When conduction-band electrons in In2BaF8 (C2/m) is calculated with HSE06+SOC, the peak thermoelectric power factor per relaxation time at room temperature is 2.9 ×10¹⁰ W/(m K² s), the peak thermoelectric power factor per relaxation time at 600 K is 8.0 ×10¹⁰ W/(m K² s) and the peak thermoelectric power factor per relaxation time at 900 K is 14 ×10¹⁰ W/(m K² s).
We ran r²SCAN+rVV10 on ordered Hg0.5Cd0.5Cl2 (C2/m) and found that its atomic volume is 25.0 Å³ per atom.
When WV5Si2 (P-4) is calculated with r2SCAN meta-GGA (remark: the magnetic order is undecided), the magnetization M is 0.01 μB/atom.
We ran r²SCAN+rVV10 on NaScSnO4 (Pmc21) and found that its bulk modulus B is 131 GPa.
We ran r²SCAN+rVV10 on bismuth arsenide (C2/m) and found that its formation energy per atom is 0.01 eV/atom.
We ran r²SCAN+rVV10 on Co2Al9(001) on InGaSb2(001) [zincblende (100)] (remark: this method failed a lab check: work of separation) and found that its work of separation is 1.64 J/m^2.
We ran r²SCAN+rVV10 on In2Ca2S5 (P-3m1) (temperature: 300 K) and found that its median heat-carrier speed in the most thermally conductive direction is 1.8 km s⁻¹ and its median phonon scattering time for heat-carrying modes in the direction of best heat conduction is 18 ps.
We ran r2SCAN meta-GGA on a thin (11-20)-oriented layer of TlVF2 (~10 Å thick, indexed on the ordered crystal's axes, outermost Tl replaced by Ga) and found that its maximum local spin moment is 2.426 Bohr magnetons.